Computed values

[r²SCAN shifted to the HSE06 gap] Cs2CdThO4 (P2/m): refractive index at long wavelengths = 1.96, electronic permittivity = 3.83, refractive index at 589 nm = 2.00, birefringence at long wavelengths = 0.072, birefringence at 589 nm = 0.078, Abbe number = 31